Computed values

Within r2SCAN+rVV10, Bi-site Mn (Mn_{Bi}) in Bi1 La2 Sb1 Te2 [P-4m2] (sublattice concentration 1/4) (remark: doubtful: the moment doesn't fit the electron count, so bands are partly filled on this k-mesh) is found to have a M_tot per cell of 5.556 μ_B and a maximum local spin moment of 4.610 μ_B.